## Sr2CaS3 in P-3m1, holes
HSE06+SOC results
thermopower S with 1e+18 carriers/cm³ at 900 K: 705 μV/K
thermopower S with 1e+19 carriers/cm³ at 900 K: 507 μV/K
thermopower S with 1e+20 carriers/cm³ at 900 K: 313 μV/K
thermopower S with 1e+21 carriers/cm³ at 900 K: 143 μV/K

## CaSn₅Se₆ in C2/m, free holes
r2SCAN+SOC results
remark: The undoped crystal's own electrons and holes change the coefficient by 10 μV/K or more up to 10¹⁹ per cm³ at 600 K and up to 10¹⁹ at 900 K, and the second set's often at heavier doping and lower temperature too. Those values hang on the gap, and on giving electrons and holes the same relaxation time. r2SCAN usually makes a gap too narrow. HSE06 gives these bands a gap of 0.35 eV
thermopower S with 1e+18 carriers/cm³ at 900 K: 38 μV/K
thermopower S with 1e+19 carriers/cm³ at 900 K: 181 μV/K
thermopower S with 1e+20 carriers/cm³ at 900 K: 214 μV/K
thermopower S with 1e+21 carriers/cm³ at 900 K: 87 μV/K

## BaNbO₃ in P6₃/mmc, n-type conduction
r2SCAN+SOC results
remark: The undoped crystal's own electrons and holes change the coefficient by 10 μV/K or more up to 10¹⁹ per cm³ at 300 K, up to 10²⁰ at 600 K and up to 10²¹ at 900 K, and the second set's often at heavier doping and lower temperature too. Those values, of which some even have their sign reversed, hang on the gap, and on giving electrons and holes the same relaxation time. r2SCAN usually makes a gap too narrow. HSE06 gives these bands a gap of 0.84 eV
thermopower S with 1e+21 carriers/cm³ at 900 K: -138 μV/K

## BaAgNbS₄ in P2₁/m, free holes
HSE06+SOC results
thermopower S with 1e+18 carriers/cm³ at 900 K: 761 μV/K
thermopower S with 1e+19 carriers/cm³ at 900 K: 563 μV/K
thermopower S with 1e+20 carriers/cm³ at 900 K: 366 μV/K
thermopower S with 1e+21 carriers/cm³ at 900 K: 181 μV/K